Ta3S5 (P1, #1) was studied in r2SCAN, where its C44 equals 66.0 GPa, its C55 equals 77.2 GPa, its C66 equals 62.3 GPa, its C14 equals 6.6 GPa, its C15 equals -0.7 GPa and its C16 equals 2.7 GPa.
Within r2SCAN, YNi2C2 (Pm, #6) is found to have a density of 6.31 g/cm³, an energy above the lowest-energy combination of other phases of 64 meV per atom, an E_coh of 6.03 eV atom⁻¹ and a total DOS at the Fermi energy of 0.33 per eV per atom.